Simulation summary

MoN<sub>8</sub>Ti<sub>7</sub> (Fm-3m, No. 225), neutral Mo vacancy, Mo-rich; r²SCAN (remark: Another defect let the crystal relax to a form that is 3 meV per atom lower, so the crystal may be unstable, though in a metal so small a gain may come from the sampling of k-points); defect formation energy without geometry optimisation 0.26 eV; change in net magnetisation 0.0 Bohr magnetons
HMnO<sub>9</sub>Sr<sub>2</sub>V<sub>2</sub> (P2<sub>1</sub>, No. 4); r2SCAN+U; per-atom electron population of the occupied H(1s) states 0.3; band center ε_1s − E<sub>VBM</sub> of occupied H states -7.22 eV
O<sub>8</sub>SnSrV<sub>2</sub> (C2/c, No. 15), Li incorporated on the Sr sublattice; r2SCAN with HSE06 band edges (remark: further charges may be stable); charge-state transition level (0/1-) referenced to the VBM 1.23 eV; charge-state transition level (0/1-) under the CBM 3.63 eV
I<sub>3</sub>KLiNa (P2<sub>1</sub>/m, No. 11); r2SCAN+rVV10; avg. Bader vol. (K) 22.9 Å³; avg. Bader vol. (Na) 10.3 Å³; avg. Bader vol. (Li) 4.0 Å³; avg. Bader vol. (I) 57.3 Å³
B<sub>6</sub>HfV<sub>2</sub> (P6/mmm, No. 191); r²SCAN; bulk modulus 273 GPa
B<sub>2</sub>GeNb<sub>4</sub>P (P-6m2, No. 187); r²SCAN; EFG asymmetry parameter η at the P site 0.00
CsCl-type LaTl (Pm-3m); r²SCAN (remark: metallic, and in good metals electrons carry most of the heat); electronic part of the thermal conductivity at room temperature derived from the electrical resistivity via the W–F law 13 W/(m K); ratio of bulk modulus to shear modulus 2.98; P-wave velocity V<sub>P</sub> 2.88 km/s; S-wave velocity V<sub>S</sub> 1.39 km/s; Debye sound velocity v<sub>D</sub> 1.56 km/s; Debye temperature 147 K; minimum lattice contribution to the thermal conductivity 0.32 W/(m K)
NbW3S2Se6 (Imm2), neutral Se-on-S antisite, 24-atom cell; GFN1-xTB (tight binding); DOS near E<sub>F</sub> (about ±0.4 eV) 0.412 states/eV per atom
Si<sub>4</sub>W<sub>3</sub> (I4/mmm, No. 139); r²SCAN; CIELAB lightness 76; CIE a* 1; colour coordinate b* 3; chroma C* 3
CaPb<sub>4</sub>Se<sub>5</sub> (I4/mmm, No. 139); r2SCAN+rVV10 shifted to the HSE06 gap; theoretical energy difference ΔE (absorption onset minus band gap) 0.07 eV; E<sub>onset</sub> (direct absorption, α = 10/μm) 1.94 eV; α<sub>dir</sub>(589 nm) 15 per μm; η<sub>max</sub> of an ideal 0.5 μm thick solar cell (direct transitions only) 29.5 %
ScNbO4 (Cmc21); r2SCAN+rVV10; E<sub>form</sub> -3.27 eV/atom
FeHfRbS<sub>3</sub> (P-1, No. 2); r2SCAN shifted to the HSE06 gap; theoretical energy difference ΔE (absorption onset minus band gap) 0.08 eV; E<sub>onset</sub> (direct absorption, α = 10/μm) 1.60 eV; α<sub>dir</sub>(589 nm) 9.6 per μm; η<sub>max</sub> of an ideal 0.5 μm thick solar cell (direct transitions only) 25.8 %
CsKNaF3 (P21/m); r²SCAN; electron DOS mass m<sub>de</sub> 0.51 m0; effective density of states in the conduction band at room temperature 9.2e+18 cm⁻³; energy distance from the lowest conduction band to the next 0.89 eV; effective hole mass 5.5 m0; m<sub>dh</sub>* 6.2 m0; effective density of states at the valence band edge at room temperature 3.9e+20 cm⁻³
TaC (100) on top of BaNiF<sub>6</sub> (10-10); r2SCAN+rVV10 with HSE06 band edges (remark: this method failed a lab check: a barrier's change between two metals on one substrate); Φ<sub>Bn</sub> 0.39 eV; Φ<sub>Bp</sub> 3.59 eV
Se<sub>6</sub>Sn<sub>2</sub>Te (C2/m, No. 12); HSE06 + SOC; n<sub>i</sub>(300 K) 2.5e+14 cm⁻³; n<sub>i</sub>(600 K) 2.3e+17 cm⁻³; n<sub>i</sub>(900 K) 3.1e+18 cm⁻³
orthorhombic GdMn<sub>2</sub>O<sub>5</sub>, T = 600 K; r2SCAN+U; κ<sub>L</sub> 5.4 W/(m K); isotopically pure lattice thermal conductivity 5.5 W/(m K); lattice thermal conductivity κ<sub>L</sub> for 100 nm grains 3.8 W/(m K); lattice component of thermal diffusivity 1.6 mm²/s; heat capacity at constant volume (C<sub>v</sub>) 3.41 MJ/(m³ K); heat-capacity-weighted anharmonic phonon linewidth as a percentage of frequency 2.3
K<sub>2</sub>MgNp<sub>2</sub>Se<sub>6</sub> (C2/m, No. 12); r2SCAN+rVV10; effective mass of electrons 25.00 m0
V<sub>2</sub>AlC (vanadium aluminum carbide) (R3m, No. 160); PET-OMat-S (machine-learned potential); lowest zone-center optical phonon frequency (negative if imaginary) 192.3 cm-1
AuIrNi (P4/nmm, No. 129); r²SCAN; electric field gradient V<sub>zz</sub> at Ni 0.53 ×10²¹ V/m²; EFG asymmetry parameter η at the Ni site 0.00; absolute value of eQV_zz/h at the nickel nucleus 2.06 MHz; highest NQR transition frequency for Ni 1.03 MHz
Ga<sub>3</sub>RuSi<sub>2</sub>Y<sub>3</sub> (P-62m, No. 189); r²SCAN; average imaginary part of the interband relative permittivity (800–2500 nm) 19
CSi<sub>6</sub>V<sub>10</sub> (0001) surface (P-31m, No. 162), top layer half a plane of V, then V<sub>3</sub>Si<sub>3</sub>; r²SCAN; E<sub>vac</sub> − E<sub>F</sub> 3.68 eV
In<sub>3</sub>Se<sub>8</sub>Tl<sub>5</sub> (P-42m, No. 111); r2SCAN+rVV10; first-neighbor distance r(In–Se) 2.62 Å; first-neighbor distance r(Tl–Se) 2.69 Å
AuPt<sub>4</sub>Ti<sub>5</sub> (P4/mmm, No. 123); r²SCAN; first-neighbor distance r(Ti–Pt) 2.77 Å; shortest Au–Au distance 2.83 Å
C<sub>7</sub>H<sub>10</sub>NO<sub>5</sub>P (P-1, No. 2), P = 2 GPa; optB88-vdW; theoretical energy gap 3.31 eV